Q: What does DFT-PBEsol give for Sr3NTe in Pm-3m?
A: The total magnetic moment is 0.00 μB/formula unit.

Q: What does PBE+U give for Pb4FeTaO8 in Cmmm (remark: another spin order may be lower)?
A: The total magnetic moment is 5.00 μB/formula unit.

Q: What does hybrid DFT (HSE06) give for Tl2Ca11Ge17O48 in P1?
A: The total magnetic moment is 0.00 μB/formula unit.

Task: estimate the DFT (r2SCAN) result for Ni3TeO6 in R3.
Answer: total magnetic moment 2.0 μB/formula unit

Task: estimate the DFT-PBEsol result for Zr5Si3S in P63/mcm.
Answer: total magnetic moment 0.00 μB/formula unit

Q: What does vdW-DF-cx give for NiFe7B4 in Cmm2 (remark: another spin order may be lower)?
A: The total magnetic moment is 11.90 μB/formula unit.

Task: estimate the r²SCAN+U+rVV10 result for Cs4CoO4 in I-42m.
Answer: total magnetic moment 0.00 μB/formula unit

Q: What does HSE03 give for CaNi4S2O6 in P-3m1 (remark: another spin order may be lower)?
A: The total magnetic moment is 2.00 μB/formula unit.